Zr3V4Fe2 in P-1 by r2SCAN → plasma energy 2.66 eV, root-mean-square Fermi velocity 2.36 ×10⁵ m/s, interconnect figure of merit ρλ 19.2 ×10⁻¹⁶ Ω m², lowest free-carrier plasma energy 2.38 eV, highest plasma frequency ωp in any direction 2.85 eV, ρλ product along the best axis 16.8 ×10⁻¹⁶ Ω m²
C14H28CoN2O12 in No. 2, (011) face, terminated by HO2 over H, from the bulk band edges by HSE06 → conduction band minimum below the vacuum level 3.48 eV